Within PET-MAD-S 1.6 (machine-learned potential), In₃AlN₂As₂ (space group Pm) is found to have a volume of the conventional unit cell of 177.7 Å³ and a number of formula units Z of 1.
PbS₂ (space group I4/mcm) was studied in DFT (r2SCAN), where its volume of the conventional unit cell (Z = 4) equals 285.9 Å³.
ThCl₄ (space group I4₁/amd) was studied in DFT (r2SCAN), where its unit cell volume equals 554.4 Å³ and its number of atoms in the cell equals 20.
Within rev-vdW-DF2, Li2Tl2STe3 (space group C2) is found to have a volume of the unit cell of 507.5 Å³ and a number of formula units Z of 2.
Within DFT (r2SCAN), Ca₃Al₄Zn₂ (space group P6̄2m) is found to have a volume of the conventional unit cell of 194.5 Å³ and a number of formula units Z of 1.
Rb2ReF6 (space group P-3m1) was studied in SevenNet-0 (machine-learned potential), where its unit cell volume equals 159.4 Å³ and its number of atoms in the cell equals 9.
Within DFT (PBEsol), B₅P₃AsSb (space group R3m) is found to have a volume of the unit cell (hexagonal axes, Z = 3) of 394.4 Å³.
Within PET-OMAD-S (machine-learned potential), RuSn (space group Pm3̄m) is found to have a unit cell volume of 32.54 Å³ and a number of formula units Z of 1.
Within hybrid DFT (HSE06), LiMg₄InS₆ (space group C2/m) is found to have a volume of the conventional unit cell (Z = 2) of 429.6 Å³.
chalcopyrite-type LiPN₂ was studied in DFT (r2SCAN), where its volume of the unit cell (Z = 4) equals 148.6 Å³.
Within r2SCAN+D3(BJ), Ti3S2Se4 (space group P-3m1) is found to have a conventional cell volume (9 atoms) of 187.6 Å³.
Ba₂OCl₂ (space group Ibam) was studied in MACE-MPA-0 (machine-learned potential), where its cell volume V equals 617.6 Å³, its number of formula units Z equals 4 and its volume per atom equals 30.88 Å³.
Within SevenNet-0 (machine-learned potential), BaVN₂ (space group P4/nmm) is found to have a unit cell volume (Z = 2) of 126.1 Å³.
Within DFT (r2SCAN), Y₂BiScO₆ (space group R3̄) is found to have a unit cell volume (hexagonal axes) of 846.0 Å³ and a number of formula units Z of 6.
Within r2SCAN+rVV10, K₂SnBi₂ (space group Ibam) is found to have a unit-cell volume (Z = 4) of 827.6 Å³ and a volume per atom of 41.38 Å³.
TaSeS (space group P3m1) was studied in vdW-DF3-opt2, where its unit cell volume (Z = 1) equals 60.72 Å³ and its volume per atom equals 20.24 Å³.
Zr₃TiSi₄O₁₆ (space group C2) was studied in DFT (PBEsol) (remark: doubtful: it relaxed to a cell whose proportions differ from the given one's by over 8%), where its unit-cell volume equals 458.1 Å³, its number of atoms in the cell equals 48 and its volume per atom equals 9.544 Å³.
Within DFT-LDA, Li₂BrCl (space group P4/mmm) is found to have a unit-cell volume of 68.76 Å³ and a number of formula units Z of 1.
In₃Al₄P₇ (space group R3m) was studied in DFT (r2SCAN), where its conventional cell volume (hexagonal axes) equals 952.0 Å³ and its number of atoms in the cell equals 42.
Within DFT (r2SCAN), BaAgO2 (space group Cmmm) is found to have a unit cell volume (8 atoms) of 134.0 Å³.
Ga₄PSb₃ (space group Cmmm) was studied in DFT (r2SCAN), where its cell volume V equals 351.0 Å³ and its number of formula units Z equals 2.
Within DFT (PBEsol), Zn2HfGeO6 (space group R3) is found to have a conventional cell volume (hexagonal axes) of 314.4 Å³ and a number of atoms in the cell of 30.
Within DFT (r2SCAN), anatase IrO₂ is found to have a volume of the unit cell (Z = 4) of 144.6 Å³.
GeSi₁₁ (space group R3) was studied in GFN1-xTB (tight binding), where its unit cell volume (hexagonal axes) equals 799.9 Å³ and its number of atoms in the cell equals 36.